Computed values

crystal  symmetry  method  intrinsic Seebeck coefficient at 600 K [uV/K]  intrinsic Seebeck coefficient at 900 K [uV/K]
NiSi3P4  I-42m  HSE06 + SOC  51  16